| crystal | symmetry | method | result |
|---|---|---|---|
| C$_6$H$_6$N$_2$OS$_2$ | P2$_1$ | r2SCAN+rVV10 | second-order elastic constant C$_{11}$ 26.0 GPa; second-order elastic constant C$_{12}$ 10.9 GPa; second-order elastic constant C$_{13}$ 8.5 GPa; second-order elastic constant C$_{22}$ 15.3 GPa; second-order elastic constant C$_{23}$ 10.8 GPa; second-order elastic constant C$_{33}$ 20.4 GPa |
| Sc2Ti3TaN6 | C2/m | r2SCAN | second-order elastic constant C$_{11}$ 520 GPa; second-order elastic constant C$_{12}$ 143 GPa; second-order elastic constant C$_{13}$ 158 GPa; second-order elastic constant C$_{22}$ 525 GPa; second-order elastic constant C$_{23}$ 161 GPa; second-order elastic constant C$_{33}$ 512 GPa |
| MgO$_3$Zr | Pnma | r2SCAN | second-order elastic constant C$_{11}$ 340 GPa; second-order elastic constant C$_{12}$ 104 GPa; second-order elastic constant C$_{13}$ 113 GPa; second-order elastic constant C$_{22}$ 304 GPa; second-order elastic constant C$_{23}$ 102 GPa; second-order elastic constant C$_{33}$ 293 GPa |
| CaK$_2$O$_7$V$_2$ | P-1 | r2SCAN | second-order elastic constant C$_{11}$ 73.5 GPa; second-order elastic constant C$_{12}$ 12.1 GPa; second-order elastic constant C$_{13}$ 27.2 GPa; second-order elastic constant C$_{22}$ 73.9 GPa; second-order elastic constant C$_{23}$ 17.5 GPa; second-order elastic constant C$_{33}$ 72.9 GPa |
| Zr2Ti2GaC3 | P63/mmc | r2SCAN | second-order elastic constant C$_{11}$ 378 GPa; second-order elastic constant C$_{12}$ 86.3 GPa; second-order elastic constant C$_{13}$ 82.1 GPa; second-order elastic constant C$_{33}$ 298 GPa; second-order elastic constant C$_{44}$ 128 GPa |
| Mo$_2$O$_{13}$V$_4$ | P1 | r2SCAN+U | second-order elastic constant C$_{11}$ 144 GPa; second-order elastic constant C$_{12}$ 45.5 GPa; second-order elastic constant C$_{13}$ 38.3 GPa; second-order elastic constant C$_{22}$ 113 GPa; second-order elastic constant C$_{23}$ 29.5 GPa; second-order elastic constant C$_{33}$ 159 GPa |
| BaSr3Cu | Pm-3m | r2SCAN | second-order elastic constant C$_{11}$ 29.0 GPa; second-order elastic constant C$_{12}$ 9.3 GPa; second-order elastic constant C$_{44}$ 9.3 GPa |
| Ag$_2$CuFeO$_4$ | P2/m | r2SCAN+U | second-order elastic constant C$_{46}$ 0.0 GPa |
| Nb$_3$Ru$_4$Zn | P4/mmm | r2SCAN | second-order elastic constant C$_{11}$ 389 GPa; second-order elastic constant C$_{12}$ 161 GPa; second-order elastic constant C$_{13}$ 183 GPa; second-order elastic constant C$_{33}$ 373 GPa; second-order elastic constant C$_{44}$ 109 GPa; second-order elastic constant C$_{66}$ 73.5 GPa |
| CuMg$_4$ | I4/m | r2SCAN | second-order elastic constant C$_{16}$ 15.6 GPa |
| C4H8BNaO4 | C2/c | r2SCAN+rVV10 | second-order elastic constant C$_{46}$ -5.9 GPa |
| Ag2MgInF7 | Imma | r2SCAN | second-order elastic constant C$_{44}$ 24.0 GPa; second-order elastic constant C$_{55}$ 24.7 GPa; second-order elastic constant C$_{66}$ 25.2 GPa |
| BBa$_2$Ge$_2$Ir$_2$ | C2/m | r2SCAN | second-order elastic constant C$_{44}$ 33.3 GPa; second-order elastic constant C$_{55}$ 26.8 GPa; second-order elastic constant C$_{66}$ 26.3 GPa; second-order elastic constant C$_{15}$ 2.5 GPa; second-order elastic constant C$_{25}$ 7.3 GPa; second-order elastic constant C$_{35}$ -8.7 GPa |
| BaF$_6$V | P-1 | r2SCAN+U | second-order elastic constant C$_{44}$ 31.6 GPa; second-order elastic constant C$_{55}$ 33.6 GPa; second-order elastic constant C$_{66}$ 26.7 GPa; second-order elastic constant C$_{14}$ 6.5 GPa; second-order elastic constant C$_{15}$ 0.6 GPa; second-order elastic constant C$_{16}$ -1.9 GPa |
| CoHfSi$_2$Zr | C2/m | r2SCAN | second-order elastic constant C$_{46}$ -0.9 GPa |
| Cu6Zn3Ga | P21/m | r2SCAN | second-order elastic constant C$_{44}$ 70.0 GPa; second-order elastic constant C$_{55}$ 35.7 GPa; second-order elastic constant C$_{66}$ 83.2 GPa; second-order elastic constant C$_{15}$ -35.7 GPa; second-order elastic constant C$_{25}$ 7.1 GPa; second-order elastic constant C$_{35}$ 30.9 GPa |
| Ba$_2$Ga$_5$Ru$_2$ | P4/mmm | r2SCAN | second-order elastic constant C$_{11}$ 195 GPa; second-order elastic constant C$_{12}$ 3.6 GPa; second-order elastic constant C$_{13}$ 21.6 GPa; second-order elastic constant C$_{33}$ 69.8 GPa; second-order elastic constant C$_{44}$ 13.5 GPa; second-order elastic constant C$_{66}$ 5.9 GPa |
| N$_2$OSrW | Pca2$_1$ | r2SCAN | second-order elastic constant C$_{11}$ 289 GPa; second-order elastic constant C$_{12}$ 68.8 GPa; second-order elastic constant C$_{13}$ 94.2 GPa; second-order elastic constant C$_{22}$ 321 GPa; second-order elastic constant C$_{23}$ 95.2 GPa; second-order elastic constant C$_{33}$ 120 GPa |
| Ni$_3$O$_{16}$P$_4$Ti | Pm | r2SCAN+U | second-order elastic constant C$_{11}$ 139 GPa; second-order elastic constant C$_{12}$ 11.9 GPa; second-order elastic constant C$_{13}$ 40.8 GPa; second-order elastic constant C$_{22}$ 166 GPa; second-order elastic constant C$_{23}$ 11.8 GPa; second-order elastic constant C$_{33}$ 152 GPa |
| CuLaSTe | P2$_1$/c | r2SCAN | second-order elastic constant C$_{44}$ 40.3 GPa; second-order elastic constant C$_{55}$ 29.8 GPa; second-order elastic constant C$_{66}$ 40.6 GPa; second-order elastic constant C$_{15}$ -0.8 GPa; second-order elastic constant C$_{25}$ -0.7 GPa; second-order elastic constant C$_{35}$ -5.7 GPa |
| Al$_2$Ti$_5$ | C2/m | r2SCAN | second-order elastic constant C$_{11}$ 179 GPa; second-order elastic constant C$_{12}$ 92.6 GPa; second-order elastic constant C$_{13}$ 55.9 GPa; second-order elastic constant C$_{22}$ 155 GPa; second-order elastic constant C$_{23}$ 95.0 GPa; second-order elastic constant C$_{33}$ 183 GPa |
| As$_8$AuNi$_3$ | R-3 | r2SCAN | second-order elastic constant C$_{11}$ 211 GPa; second-order elastic constant C$_{12}$ 64.8 GPa; second-order elastic constant C$_{13}$ 83.1 GPa; second-order elastic constant C$_{33}$ 200 GPa; second-order elastic constant C$_{44}$ 90.0 GPa; second-order elastic constant C$_{14}$ 22.8 GPa |
| Mg$_2$Te$_3$Zn | Cc | r2SCAN+rVV10 and r2SCAN | second-order elastic constant C$_{11}$ 67.9 GPa; second-order elastic constant C$_{12}$ 32.4 GPa; second-order elastic constant C$_{13}$ 27.4 GPa; second-order elastic constant C$_{22}$ 68.0 GPa; second-order elastic constant C$_{23}$ 28.3 GPa; second-order elastic constant C$_{33}$ 71.6 GPa |
| AgAl$_2$CuTe$_4$ | I-42m | r2SCAN+rVV10 | second-order elastic constant C$_{11}$ 73.1 GPa; second-order elastic constant C$_{12}$ 48.0 GPa; second-order elastic constant C$_{13}$ 45.4 GPa; second-order elastic constant C$_{33}$ 72.7 GPa; second-order elastic constant C$_{44}$ 27.6 GPa; second-order elastic constant C$_{66}$ 30.1 GPa |
| Ca$_5$Co$_2$O$_{12}$Sc$_2$ | C2 | r2SCAN+U | second-order elastic constant C$_{46}$ 5.5 GPa |
| NaBNH5 | Pbca | r2SCAN+rVV10 | second-order elastic constant C$_{44}$ 6.0 GPa; second-order elastic constant C$_{55}$ 8.4 GPa; second-order elastic constant C$_{66}$ 5.2 GPa |
| Li2TaO3 | Immm | r2SCAN | second-order elastic constant C$_{11}$ 292 GPa; second-order elastic constant C$_{12}$ 59.5 GPa; second-order elastic constant C$_{13}$ 78.3 GPa; second-order elastic constant C$_{22}$ 548 GPa; second-order elastic constant C$_{23}$ 115 GPa; second-order elastic constant C$_{33}$ 186 GPa |
| Zr4RuCu | Cmmm | r2SCAN | second-order elastic constant C$_{44}$ 62.8 GPa; second-order elastic constant C$_{55}$ 57.1 GPa; second-order elastic constant C$_{66}$ 68.2 GPa |
| lukkulaisvaaraite (Ag$_2$Pd$_{14}$Te$_9$) | - | r2SCAN | second-order elastic constant C$_{11}$ 152 GPa; second-order elastic constant C$_{12}$ 84.5 GPa; second-order elastic constant C$_{13}$ 80.7 GPa; second-order elastic constant C$_{33}$ 139 GPa; second-order elastic constant C$_{44}$ 38.2 GPa; second-order elastic constant C$_{66}$ 33.3 GPa |
| MnRh$_2$Zr$_3$ | P4/mmm | r2SCAN | second-order elastic constant C$_{11}$ 177 GPa; second-order elastic constant C$_{12}$ 119 GPa; second-order elastic constant C$_{13}$ 103 GPa; second-order elastic constant C$_{33}$ 181 GPa; second-order elastic constant C$_{44}$ 47.2 GPa; second-order elastic constant C$_{66}$ 46.9 GPa |
| Li$_3$Sb$_2$Sm | P-3m1 | r2SCAN | second-order elastic constant C$_{11}$ 101 GPa; second-order elastic constant C$_{12}$ 18.2 GPa; second-order elastic constant C$_{13}$ 20.1 GPa; second-order elastic constant C$_{33}$ 93.1 GPa; second-order elastic constant C$_{44}$ 36.8 GPa; second-order elastic constant C$_{14}$ -16.9 GPa |
| AgLa$_8$Rh$_5$ | I-4 | r2SCAN | second-order elastic constant C$_{11}$ 88.0 GPa; second-order elastic constant C$_{12}$ 38.7 GPa; second-order elastic constant C$_{13}$ 41.7 GPa; second-order elastic constant C$_{33}$ 90.7 GPa; second-order elastic constant C$_{44}$ 12.6 GPa; second-order elastic constant C$_{66}$ 8.8 GPa |